Calculated properties

r²SCAN run on AlPt2Ti2Sb in I-42d finished: square root of the c-axis mean-square displacement (MSD) of Sb at 298 K = 0.067 Å, √⟨u_⊥c²⟩ of Sb at 298 K = 0.066 Å
r²SCAN run on NZP-type cesium zirconium phosphate finished: square root of the c-axis mean-square displacement (MSD) of Cs at 298 K = 0.080 Å, √⟨u_⊥c²⟩ of Cs at 298 K = 0.170 Å, square root of the c-axis mean-square displacement (MSD) of Zr at 298 K = 0.059 Å, √⟨u_⊥c²⟩ of Zr at 298 K = 0.067 Å, square root of the c-axis mean-square displacement (MSD) of P at 298 K = 0.066 Å, √⟨u_⊥c²⟩ of P at 298 K = 0.072 Å
r²SCAN run on PtEu2BaO5 in P-4b2 finished: square root of the c-axis mean-square displacement (MSD) of O at 298 K = 0.094 Å, √⟨u_⊥c²⟩ of O at 298 K = 0.100 Å
r²SCAN run on Al3MnZn2S8 in R-3m finished: square root of the c-axis mean-square displacement (MSD) of S at 298 K = 0.086 Å, √⟨u_⊥c²⟩ of S at 298 K = 0.083 Å
r2SCAN+rVV10 run on C12H22N2O2S2 in P-1 finished: root mean square displacement (RMSD) of O along the crystallographic a axis at 298 K = 0.159 Å, root mean square displacement (RMSD) of O along the crystallographic b axis at 298 K = 0.248 Å, square root of the c-axis mean-square displacement (MSD) of O at 298 K = 0.159 Å, root mean square displacement (RMSD) of N along the crystallographic a axis at 298 K = 0.145 Å, root mean square displacement (RMSD) of N along the crystallographic b axis at 298 K = 0.188 Å, square root of the c-axis mean-square displacement (MSD) of N at 298 K = 0.138 Å
r²SCAN run on V5Te4 in C2/m finished: root mean square displacement (RMSD) of V along the crystallographic a axis at 298 K = 0.083 Å, root mean square displacement (RMSD) of V along the crystallographic b axis at 298 K = 0.076 Å, square root of the c-axis mean-square displacement (MSD) of V at 298 K = 0.084 Å, root mean square displacement (RMSD) of Te along the crystallographic a axis at 298 K = 0.081 Å, root mean square displacement (RMSD) of Te along the crystallographic b axis at 298 K = 0.080 Å, square root of the c-axis mean-square displacement (MSD) of Te at 298 K = 0.083 Å
r2SCAN+rVV10 run on L-SbOF in Pnma finished: root mean square displacement (RMSD) of Sb along the crystallographic a axis at 298 K = 0.102 Å, root mean square displacement (RMSD) of Sb along the crystallographic b axis at 298 K = 0.091 Å, square root of the c-axis mean-square displacement (MSD) of Sb at 298 K = 0.105 Å, root mean square displacement (RMSD) of O along the crystallographic a axis at 298 K = 0.148 Å, root mean square displacement (RMSD) of O along the crystallographic b axis at 298 K = 0.084 Å, square root of the c-axis mean-square displacement (MSD) of O at 298 K = 0.134 Å
r2SCAN+rVV10 run on 3R-zirconium dichloride finished: square root of the c-axis mean-square displacement (MSD) of Zr at 298 K = 0.089 Å, √⟨u_⊥c²⟩ of Zr at 298 K = 0.070 Å, square root of the c-axis mean-square displacement (MSD) of Cl at 298 K = 0.097 Å, √⟨u_⊥c²⟩ of Cl at 298 K = 0.088 Å
r2SCAN+rVV10 run on Ba2SiSe4 in P2_1/m finished: root mean square displacement (RMSD) of Ba along the crystallographic a axis at 298 K = 0.124 Å, root mean square displacement (RMSD) of Ba along the crystallographic b axis at 298 K = 0.132 Å, square root of the c-axis mean-square displacement (MSD) of Ba at 298 K = 0.108 Å, root mean square displacement (RMSD) of Si along the crystallographic a axis at 298 K = 0.106 Å, root mean square displacement (RMSD) of Si along the crystallographic b axis at 298 K = 0.104 Å, square root of the c-axis mean-square displacement (MSD) of Si at 298 K = 0.103 Å
r²SCAN run on ScLaGe in I4/mmm finished: square root of the c-axis mean-square displacement (MSD) of La at 298 K = 0.082 Å, √⟨u_⊥c²⟩ of La at 298 K = 0.087 Å, square root of the c-axis mean-square displacement (MSD) of Sc at 298 K = 0.106 Å, √⟨u_⊥c²⟩ of Sc at 298 K = 0.094 Å, square root of the c-axis mean-square displacement (MSD) of Ge at 298 K = 0.088 Å, √⟨u_⊥c²⟩ of Ge at 298 K = 0.087 Å
r²SCAN run on BiAgBa3O6 in R-3c finished: square root of the c-axis mean-square displacement (MSD) of O at 298 K = 0.107 Å, √⟨u_⊥c²⟩ of O at 298 K = 0.109 Å
r2SCAN+rVV10 run on rhombohedral CsGeBr3 in R3m finished: square root of the c-axis mean-square displacement (MSD) of Cs at 298 K = 0.223 Å, √⟨u_⊥c²⟩ of Cs at 298 K = 0.200 Å, square root of the c-axis mean-square displacement (MSD) of Ge at 298 K = 0.133 Å, √⟨u_⊥c²⟩ of Ge at 298 K = 0.136 Å, square root of the c-axis mean-square displacement (MSD) of Br at 298 K = 0.207 Å, √⟨u_⊥c²⟩ of Br at 298 K = 0.197 Å
r²SCAN run on Ba3Pt2O9 in R-3c finished: square root of the c-axis mean-square displacement (MSD) of Ba at 298 K = 0.102 Å, √⟨u_⊥c²⟩ of Ba at 298 K = 0.090 Å, square root of the c-axis mean-square displacement (MSD) of Pt at 298 K = 0.077 Å, √⟨u_⊥c²⟩ of Pt at 298 K = 0.069 Å, square root of the c-axis mean-square displacement (MSD) of O at 298 K = 0.104 Å, √⟨u_⊥c²⟩ of O at 298 K = 0.099 Å
r²SCAN run on AmLi3Sb2 in P-3m1 finished: square root of the c-axis mean-square displacement (MSD) of Li at 298 K = 0.159 Å, √⟨u_⊥c²⟩ of Li at 298 K = 0.142 Å, square root of the c-axis mean-square displacement (MSD) of Am at 298 K = 0.089 Å, √⟨u_⊥c²⟩ of Am at 298 K = 0.094 Å, square root of the c-axis mean-square displacement (MSD) of Sb at 298 K = 0.104 Å, √⟨u_⊥c²⟩ of Sb at 298 K = 0.097 Å
r²SCAN run on IrCs2Te3O12 in C2/m finished: root mean square displacement (RMSD) of Cs along the crystallographic a axis at 298 K = 0.113 Å, root mean square displacement (RMSD) of Cs along the crystallographic b axis at 298 K = 0.123 Å, square root of the c-axis mean-square displacement (MSD) of Cs at 298 K = 0.114 Å, root mean square displacement (RMSD) of Ir along the crystallographic a axis at 298 K = 0.047 Å, root mean square displacement (RMSD) of Ir along the crystallographic b axis at 298 K = 0.057 Å, square root of the c-axis mean-square displacement (MSD) of Ir at 298 K = 0.050 Å
r²SCAN run on rhodium(III) oxide (Rh2O3) in Pbcn finished: root mean square displacement (RMSD) of Rh along the crystallographic a axis at 298 K = 0.047 Å, root mean square displacement (RMSD) of Rh along the crystallographic b axis at 298 K = 0.046 Å, square root of the c-axis mean-square displacement (MSD) of Rh at 298 K = 0.047 Å, root mean square displacement (RMSD) of O along the crystallographic a axis at 298 K = 0.060 Å, root mean square displacement (RMSD) of O along the crystallographic b axis at 298 K = 0.059 Å, square root of the c-axis mean-square displacement (MSD) of O at 298 K = 0.060 Å
r2SCAN+rVV10 run on AlAg2Te3 in Cc finished: root mean square displacement (RMSD) of Ag along the crystallographic a axis at 298 K = 0.178 Å, root mean square displacement (RMSD) of Ag along the crystallographic b axis at 298 K = 0.169 Å, square root of the c-axis mean-square displacement (MSD) of Ag at 298 K = 0.175 Å, root mean square displacement (RMSD) of Al along the crystallographic a axis at 298 K = 0.142 Å, root mean square displacement (RMSD) of Al along the crystallographic b axis at 298 K = 0.140 Å, square root of the c-axis mean-square displacement (MSD) of Al at 298 K = 0.141 Å
r2SCAN+U run on SnHfNi2O6 in R3 finished: square root of the c-axis mean-square displacement (MSD) of O at 298 K = 0.074 Å, √⟨u_⊥c²⟩ of O at 298 K = 0.069 Å
r²SCAN run on Ga2O5P in P-1 finished: root mean square displacement (RMSD) of Ga along the crystallographic a axis at 298 K = 0.071 Å, root mean square displacement (RMSD) of Ga along the crystallographic b axis at 298 K = 0.093 Å, square root of the c-axis mean-square displacement (MSD) of Ga at 298 K = 0.077 Å, root mean square displacement (RMSD) of P along the crystallographic a axis at 298 K = 0.061 Å, root mean square displacement (RMSD) of P along the crystallographic b axis at 298 K = 0.063 Å, square root of the c-axis mean-square displacement (MSD) of P at 298 K = 0.059 Å
r²SCAN run on W2NaK3O8 in C2/c finished: root mean square displacement (RMSD) of W along the crystallographic a axis at 298 K = 0.121 Å, root mean square displacement (RMSD) of W along the crystallographic b axis at 298 K = 0.114 Å, square root of the c-axis mean-square displacement (MSD) of W at 298 K = 0.102 Å, root mean square displacement (RMSD) of O along the crystallographic a axis at 298 K = 0.192 Å, root mean square displacement (RMSD) of O along the crystallographic b axis at 298 K = 0.170 Å, square root of the c-axis mean-square displacement (MSD) of O at 298 K = 0.158 Å
r²SCAN run on germanium disulfide (GeS2) in I-42d finished: square root of the c-axis mean-square displacement (MSD) of Ge at 298 K = 0.103 Å, √⟨u_⊥c²⟩ of Ge at 298 K = 0.106 Å, square root of the c-axis mean-square displacement (MSD) of S at 298 K = 0.133 Å, √⟨u_⊥c²⟩ of S at 298 K = 0.117 Å
r²SCAN run on K2OHBr in P2_1/m finished: root mean square displacement (RMSD) of H along the crystallographic a axis at 298 K = 0.178 Å, root mean square displacement (RMSD) of H along the crystallographic b axis at 298 K = 0.241 Å, square root of the c-axis mean-square displacement (MSD) of H at 298 K = 0.230 Å, root mean square displacement (RMSD) of Br along the crystallographic a axis at 298 K = 0.167 Å, root mean square displacement (RMSD) of Br along the crystallographic b axis at 298 K = 0.157 Å, square root of the c-axis mean-square displacement (MSD) of Br at 298 K = 0.152 Å
r²SCAN run on Cr2MnSe3S in Cm finished: root mean square displacement (RMSD) of Se along the crystallographic a axis at 298 K = 0.085 Å, root mean square displacement (RMSD) of Se along the crystallographic b axis at 298 K = 0.079 Å, square root of the c-axis mean-square displacement (MSD) of Se at 298 K = 0.080 Å, root mean square displacement (RMSD) of S along the crystallographic a axis at 298 K = 0.082 Å, root mean square displacement (RMSD) of S along the crystallographic b axis at 298 K = 0.081 Å, square root of the c-axis mean-square displacement (MSD) of S at 298 K = 0.081 Å
r2SCAN+U run on CoZnTeO6 in P-31c finished: square root of the c-axis mean-square displacement (MSD) of Zn at 298 K = 0.082 Å, √⟨u_⊥c²⟩ of Zn at 298 K = 0.083 Å, square root of the c-axis mean-square displacement (MSD) of Co at 298 K = 0.064 Å, √⟨u_⊥c²⟩ of Co at 298 K = 0.056 Å, square root of the c-axis mean-square displacement (MSD) of Te at 298 K = 0.064 Å, √⟨u_⊥c²⟩ of Te at 298 K = 0.054 Å
r²SCAN run on hafnium carbodiimide (Hf(CN2)2) in Pbcn finished: root mean square displacement (RMSD) of N along the crystallographic a axis at 298 K = 0.104 Å, root mean square displacement (RMSD) of N along the crystallographic b axis at 298 K = 0.132 Å, square root of the c-axis mean-square displacement (MSD) of N at 298 K = 0.128 Å
r²SCAN run on YBaF5 in C2/c finished: root mean square displacement (RMSD) of Ba along the crystallographic a axis at 298 K = 0.083 Å, root mean square displacement (RMSD) of Ba along the crystallographic b axis at 298 K = 0.092 Å, square root of the c-axis mean-square displacement (MSD) of Ba at 298 K = 0.098 Å, root mean square displacement (RMSD) of Y along the crystallographic a axis at 298 K = 0.077 Å, root mean square displacement (RMSD) of Y along the crystallographic b axis at 298 K = 0.076 Å, square root of the c-axis mean-square displacement (MSD) of Y at 298 K = 0.075 Å